Calculated properties

Cs2CrH4F10 in P21/c was studied in r2SCAN+U, where its separation of the two highest valence bands in the VBM spin channel equals 0.00 eV and its separation of the valence-band edges of the two spin channels equals 1.54 eV.

Within HSE, Tl3Cr2UTe6 in C2/m is found to have a calculated energy band gap of 0.0 eV.

Within r²SCAN, ordered Cd0.75Zn0.25S0.125Se0.875 in P3m1 (under biaxial strain of +1.5% in the (0001) plane) is found to have a strain energy Es of 3.320 meV/atom and an average in-plane normal stress (+ tensile, − compressive) of 1.298 GPa.

Within r2SCAN+rVV10, KHS4 in P-1 is found to have an energy above the ground-state hull of 82 meV/atom, an E_coh of 2.98 eV/atom and a crystal density of 1.85 g/cc.

Within HSE, the MgSiAs2(110)/MgGeAs2(110) interface (remark: not checked against measurements) is found to have a valence band step from the substrate to the film of -0.21 eV and a conduction band step from the substrate to the film of 0.02 eV.

Within r²SCAN, Li3AsO4 in Pmn21 is found to have a second-order elastic constant C44 of 36.6 GPa, a second-order elastic constant C55 of 43.5 GPa and a second-order elastic constant C66 of 40.4 GPa.

Within r2SCAN+rVV10, CdZn2TeSe2 in Imm2 is found to have a calculated energy band gap of 1.1 eV.

Ca2Pd2In in C2/c was studied in r²SCAN, where its second-order elastic constant C44 equals 23.8 GPa, its second-order elastic constant C55 equals 31.5 GPa, its second-order elastic constant C66 equals 27.9 GPa, its second-order elastic constant C15 equals -11.6 GPa, its second-order elastic constant C25 equals 3.5 GPa and its second-order elastic constant C35 equals -6.6 GPa.